## InAsS4 (I-4), Cr_{In}, at the chemical potential limit most favorable to the defect
r2SCAN+rVV10 with HSE06 band edges results
remark: further charges may be stable
defect formation energy with EF halfway between the VBM and CBM: 1.24 eV

## Ba-Zn-Sn compound BaZnSn4 (Cmcm)
r2SCAN meta-GGA results
enthalpy of formation: -0.3 eV/atom

## BaPdZnGa2 (I-4m2)
r2SCAN meta-GGA results
electronic DOS at the Fermi energy: 0.39 per eV per atom

## Cr-Ni-In compound CrNi9In2 (P4/mmm)
r2SCAN meta-GGA results
C11: 249 GPa
C12: 143 GPa
C13: 147 GPa
C33: 241 GPa
C44: 112 GPa
C66: 113 GPa

## a-Si0.78B0.22O1.47N0.28
r2SCAN+rVV10 results
remark: a learned potential made the glass
vL: 6.56 km/s
vT: 3.81 km/s

## Ti-V-Zn compound Ti2VZn2 (C2/m)
r2SCAN meta-GGA results
3d orbital population per Ti atom (occupied states): 3.1
occupied Ti 3d band centre relative to EF: -1.33 eV
3d orbital population per V atom (occupied states): 4.0
occupied V 3d band centre relative to EF: -1.43 eV
3d orbital population per Zn atom (occupied states): 9.9
occupied Zn 3d band centre relative to EF: -7.30 eV

## C6H6O7 (P212121), under 0.5 GPa
HSE06+D3(BJ) results
remark: doubtful
conduction-band effective mass: 4.84 m_e

## thallium protactinium bromide Tl3PaBr7 (Cm)
r2SCAN+rVV10 results
electron DOS mass mde: 14 m_e
effective DOS Nc (T = 300 K): 1.3e+21 cm^-3
splitting between the lowest CB and the next like-spin CB: 0.00 eV
separation between Ec↑ and Ec↓: 0.51 eV
valence-band density-of-states effective mass: 17 m_e
effective density of states for holes at T = 300 K: 1.7e+21 cm^-3

## Ba3GeSe4 (Pmn21)
r2SCAN+rVV10 results
mean atoms-in-molecules (AIM) charge on Ba: 1.44 e
mean atoms-in-molecules (AIM) charge on Ge: 0.67 e
mean atoms-in-molecules (AIM) charge on Se: -1.25 e

## sodium copper oxide NaCuO (Cmme)
r2SCAN meta-GGA results
G: 26 GPa
modulus of elasticity: 68 GPa

## Sr2Mn2O4Te (Pnma)
r2SCAN meta-GGA results
strontium electric field gradient (Vzz): -9.07 ×10²¹ V/m²
Sr-site field-gradient asymmetry parameter: 0.79
Sr quadrupolar coupling constant CQ (absolute value): 66.9 MHz
maximum strontium nuclear quadrupole resonance (NQR) frequency: 10.6 MHz
tellurium electric field gradient (Vzz): 9.02 ×10²¹ V/m²
Te-site field-gradient asymmetry parameter: 0.08

## Sc2SeS2 (Immm)
r2SCAN + spin-orbit coupling results
undoped Seebeck coefficient at 900 K in the density-of-states scattering model: 86 μV/K